{"compound": "C7H13O8N", "space_group": "P1", "method": "r²SCAN+rVV10", "average Bader volume of C [Å^3]": 6.3, "average Bader volume of H [Å^3]": 4.1, "average Bader volume of O [Å^3]": 16.4, "average Bader volume of N [Å^3]": 10.0}
{"compound": "Mn2CoFe3", "space_group": "P-3m1", "method": "r²SCAN-L", "remark": "doubtful: it includes the strain energy of another functional's geometry", "formation energy per atom [eV atom⁻¹]": 0.1}
{"compound": "Sr2CaLa2Ti3O12", "space_group": "P1, #1", "method": "HSE", "computed smallest direct band-gap energy Eg,dir [eV]": 4.11}
{"compound": "Na6Hf2O7", "space_group": "P-1, #2", "method": "r²SCAN", "elastic stiffness constant C24 [GPa]": 3.5, "elastic stiffness constant C25 [GPa]": -4.2, "elastic stiffness constant C26 [GPa]": -3.1, "elastic stiffness constant C34 [GPa]": 9.1, "elastic stiffness constant C35 [GPa]": -3.7, "elastic stiffness constant C36 [GPa]": -0.1}
{"compound": "ilmenite-type LiNbO3", "space_group": "R-3", "system": "Cl on O's site", "method": "r²SCAN with HSE06 band edges", "emission bandwidth at 300 K for hole capture by a center of charge 0 [eV]": 0.70}
{"compound": "Ag2PbSiS2Se2", "space_group": "C2", "method": "r²SCAN", "formation energy per atom [eV atom⁻¹]": -0.5}
{"compound": "K2Ag2GeBr6", "space_group": "C2/m, #12", "method": "r²SCAN+rVV10", "mean atomic volume [Å3/atom]": 31}
{"compound": "Cs4RbNaBi2", "space_group": "P-6m2, #187", "method": "r²SCAN+rVV10", "average Bader volume of Cs [Å^3]": 45.7, "average Bader volume of Rb [Å^3]": 33.4, "average Bader volume of Na [Å^3]": 17.2, "average Bader volume of Bi [Å^3]": 79.6}
{"compound": "MgZrCo4", "space_group": "F-43m, #216", "method": "GGA-PBEsol", "bulk modulus K [GPa]": 170}
{"compound": "(103) CaZr2Ir2 surface", "space_group": "I4/mmm, #139", "method": "r²SCAN", "surface energy per unit area [J m⁻²]": 1.5}
{"compound": "cubic LiZnSb", "system": "holes", "method": "r²SCAN with spin–orbit coupling", "remark": "The undoped crystal's own electrons and holes change the coefficient by 10 μV/K or more up to 10¹⁸ per cm³ at 900 K, and the second set's often at heavier doping and lower temperature too. Those values hang on the gap, and on giving electrons and holes the same relaxation time. r2SCAN usually makes a gap too narrow. HSE06 gives these bands a gap of 1.17 eV", "thermoelectric power at 300 K and a carrier density of 1e+18 cm⁻³ [μV K⁻¹]": 381, "thermoelectric power at 300 K and a carrier density of 1e+19 cm⁻³ [μV K⁻¹]": 194, "thermoelectric power at 300 K and a carrier density of 1e+20 cm⁻³ [μV K⁻¹]": 67}
{"compound": "TiNiSn", "space_group": "Pnma, #62", "method": "r²SCAN", "Fermi-level DOS projected onto Ti 3d orbitals (per eV per Ti atom)": 1.11, "Fermi-level DOS projected onto Ni 3d orbitals (per eV per Ni atom)": 0.69, "Fermi-level DOS projected onto Sn 5s orbitals (per eV per Sn atom)": 0.008, "Fermi-level DOS projected onto Sn 5p orbitals (per eV per Sn atom)": 0.21}
{"compound": "NH4AgBr3", "space_group": "P-4m2, #115", "method": "r²SCAN", "mean atomic volume [Å3/atom]": 17}
{"compound": "BaRhIrZn", "space_group": "R3m, #160", "method": "r²SCAN", "electric field gradient Vzz at Ba [×10²¹ V/m²]": -17.5, "asymmetry parameter of the electric field gradient at Ba": 0.00, "magnitude of e²qQ/h at the Ba site [MHz]": 100, "highest-frequency Ba NQR line [MHz]": 50.0, "asymmetry parameter of the electric field gradient at Rh": 0.00}
{"compound": "Am6ZrO12", "space_group": "R-3, #148", "method": "r²SCAN", "DOS at the Fermi level [per eV per atom]": 0.55}
{"compound": "Ta4Co5As5", "space_group": "I-4", "method": "r²SCAN", "elastic stiffness constant C11 [GPa]": 288, "elastic stiffness constant C12 [GPa]": 117, "elastic stiffness constant C13 [GPa]": 121, "elastic stiffness constant C33 [GPa]": 295, "elastic stiffness constant C44 [GPa]": 96.1, "elastic stiffness constant C66 [GPa]": 86.4}
{"compound": "SnNb3S6", "space_group": "P6322, #182", "method": "PBEsol with spin–orbit coupling", "ħΩ_p [eV]": 2.3, "vF,rms [×10⁶ m/s]": 0.37, "spin-summed Fermi-level DOS [per eV per atom]": 0.29, "Eliashberg coupling constant λ": 0.27, "λtr": 0.27, "phonon energy at which the cumulative transport electron-phonon coupling reaches half its total [meV]": 22}
{"compound": "La2Ni3AuSn4", "space_group": "P-4m2, #115", "method": "r²SCAN", "computed band gap Eg [eV]": 0.0}
{"compound": "γ-TiAl", "space_group": "P4/mmm, #123", "system": "substitutional Ge impurity at the Al site, 1 in 16", "method": "TM", "remark": "doubtful: it includes the strain energy of another functional's geometry", "substitution energy [eV]": -0.6}
{"compound": "Ag2MgGeSe4", "space_group": "I-4, #82", "system": "free carriers (electrons)", "method": "HSE06 with spin–orbit coupling", "thermoelectric power at 900 K and a carrier density of 1e+18 cm⁻³ [μV K⁻¹]": -411, "thermoelectric power at 900 K and a carrier density of 1e+19 cm⁻³ [μV K⁻¹]": -223, "thermoelectric power at 900 K and a carrier density of 1e+20 cm⁻³ [μV K⁻¹]": -101}
{"compound": "(2-1-15) InGeS3 surface", "space_group": "P-31m, #162", "system": "Ge0.5S1.5 (out of InGeS3) termination above InGe0.5S1.5 (out of InGeS3) and InGeS3", "method": "r²SCAN+rVV10", "isotropic surface stress f (tensile positive) [N/m]": 0.2}
{"compound": "SnO2(100) on top of Ca3PN(110)", "method": "r²SCAN+rVV10", "work per unit area to separate the interface into two free surfaces [J m⁻²]": 1.52, "closest atomic contact across the interface [Å]": 2.31, "interface dipole potential step ΔV [eV]": 3.79}
{"compound": "Te4O9", "space_group": "R-3", "system": "holes", "method": "r²SCAN with spin–orbit coupling", "maximum S²σ/τ at 300 K [×10¹⁰ W/(m K² s)]": 18, "maximum S²σ/τ at 600 K [×10¹⁰ W/(m K² s)]": 26, "maximum S²σ/τ at 900 K [×10¹⁰ W/(m K² s)]": 26}
{"compound": "Sr2TiTaO6", "space_group": "P21/c", "method": "r²SCAN+U", "magnetic moment per atom [μB/atom]": 0.0}
{"compound": "MgLaCuP2", "space_group": "P3m1, #156", "system": "-0.8% biaxial strain in the (11-20) plane", "method": "GGA-PBEsol", "remark": "doubtful", "static k value": 21}
{"compound": "BaCu2ZrS4", "space_group": "I222, #23", "method": "r²SCAN", "electric field gradient Vzz at Ba [×10²¹ V/m²]": 6.38, "asymmetry parameter of the electric field gradient at Ba": 0.45, "magnitude of e²qQ/h at the Ba site [MHz]": 36.4, "highest-frequency Ba NQR line [MHz]": 18.8, "electric field gradient Vzz at Cu [×10²¹ V/m²]": -8.77, "asymmetry parameter of the electric field gradient at Cu": 0.06}
{"compound": "Y3Cu4Ge4", "space_group": "Immm, #71", "method": "r²SCAN", "imaginary dielectric function ε2 (interband only) at 3 eV": 12, "imaginary dielectric function ε2 (interband only) at 5 eV": 9.5}
{"compound": "TiV2Sb", "space_group": "Ama2, #40", "method": "r²SCAN", "formation energy per atom [eV atom⁻¹]": -0.3}
{"compound": "NpBrClF", "space_group": "R3m", "method": "r²SCAN+rVV10 shifted to the HSE06 gap", "long-wavelength index of refraction": 1.86, "high-frequency dielectric constant": 3.48, "real part of the complex refractive index at 589 nm": 1.90, "birefringence in the long-wavelength limit": 0.037, "Δn(589 nm)": 0.044, "Abbe no.": 29}
{"compound": "strontianite (SrCO3)", "space_group": "Pnma, #62", "system": "O vacancy defect, site 8d at 0.09 0.03 0.82", "method": "r²SCAN with HSE06 band edges", "unpaired electron count at charge +2": 0.00, "unpaired electron count at charge +1": 1, "unpaired electron count at charge 0": 0.00, "unpaired electron count at charge -1": 1, "unpaired electron count at charge -2": 0.00}
{"compound": "Ti6Mo2N9", "space_group": "Imm2, #44", "method": "r²SCAN", "formation energy per atom [eV atom⁻¹]": -1.5}
{"compound": "bilayer with MoSSe on top of SnS2", "method": "r²SCAN+rVV10 with HSE06 band edges", "CBM of MoSSe relative to SnS2 [eV]": 1.243}